Simulation summary

DFT (r2SCAN) predicts that Na2SrNp2O7 (space group I4/mmm) has a total magnetic moment of 0.00 μB/formula unit.

r2SCAN+U gives SrFeSbO5 (space group C2/c) a net moment per formula unit of 0.00 μB.

hybrid DFT (HSE06) gives CaN2Sn (space group R-3m) a net magnetic moment of 0.00 μB per formula unit.

DFT (r2SCAN) predicts that Ba3PbRuO6 (space group R-3c) has a total magnetization of 0.00 μB per formula unit.

r2SCAN+U predicts that F3Mo (space group Pm-3m) has a total magnetic moment per formula unit of 0.00 μB.

hybrid DFT (HSE06) predicts that HfS5Y2 (space group C2/m) has a total magnetization of 0.00 μB per formula unit.

r2SCAN+U predicts that O8V2W (space group P-3m1) has a magnetic moment of 0.00 μB per formula unit.

PBE0 gives CuMn2Ge2O6(OH)4 (space group P21/c) a net magnetic moment of 0.00 μB/formula unit.

DFT-PBE gives BaIr (space group P6_3/mmc) a net moment per formula unit of 0.00 μB.

r2SCAN+U gives Al2O5V (space group Cmcm) (remark: the magnetic order is undecided) a net magnetic moment of 1.00 μB per formula unit.

r2SCAN+rVV10 predicts that BeBrF (space group C222_1) has a total magnetic moment of 0.00 μB per formula unit.

r2SCAN+rVV10 predicts that LaOS (space group Cmce) has a net magnetic moment of 0.00 μB/formula unit.

LAK gives Co3S2Sn2 (space group R-3m) a total magnetization of 3.05 μB per formula unit.

r2SCAN+rVV10 gives C2N4Zr (space group C2/c) a total magnetic moment of 0.00 μB per formula unit.

DFT (r2SCAN) predicts that AlIr2Ti (space group I4/mmm) has a total spin moment of 0.00 μB per formula unit.

r2SCAN+rVV10 gives Ba3Cr4P4 (space group I4/mmm) a magnetic moment of 0.00 μB/formula unit.

DFT (r2SCAN) predicts that antiperovskite Co3NPd has a total spin moment of 5.67 μB/formula unit.

DFT (r2SCAN) predicts that Sc3FeSn3 (space group C2/m) has a net magnetic moment of 0.00 μB per formula unit.

hybrid DFT (HSE06) predicts that BiCoO3 (space group Pm-3m) has a total magnetization per formula unit of 0.00 μ_B.

DFT (r2SCAN) predicts that GeLi2N2 (space group I-42d) has a total spin moment per formula unit of 0.00 μB.

r2SCAN+rVV10 gives rock-salt HfC (space group Fm-3m) a total magnetic moment of 0.00 μB/formula unit.

r2SCAN+U gives Cr3GaLi4O8 (space group P2/m) a magnetic moment of 0.00 μB per formula unit.

DFT (r2SCAN) predicts that Ag8F48IrV7 (space group P-1) (remark: the magnetic order is undecided) has a total spin moment per formula unit of 2.00 μB.

DFT (r2SCAN) predicts that AlB4Mg (space group Immm) has a magnetic moment of 0.00 μB per formula unit.

DFT (r2SCAN) predicts that AuCu4Gd (space group F-43m) has a total magnetization per formula unit of 7.30 μ_B.

PBE+U predicts that Nb2O8VW (space group C2/m) (remark: not the ground state) has a magnetic moment of 1.76 μB per formula unit.

DFT (r2SCAN) gives In2Sc3Zn3 (space group Cmcm) a magnetic moment of 0.59 μB per formula unit.

r2SCAN+rVV10 predicts that Cu4S16Sn7 (space group R3m) has a total magnetization per formula unit of 0.00 μ_B.

DFT (r2SCAN) predicts that BaMn4O8 (space group I4/m) has a magnetic moment of 0.00 μB per formula unit.

r2SCAN+rVV10 gives ClI2Ir (space group P-1) a magnetic moment of 0.00 μB per formula unit.

BEEF-vdW predicts that AsC2Mn4Ni (space group P-6m2) (remark: another spin order may be lower) has a magnetic moment of 9.06 μB/formula unit.

r2SCAN+U gives Fe4K2O7 (space group P-31m) a total spin moment of 0.00 μB per formula unit.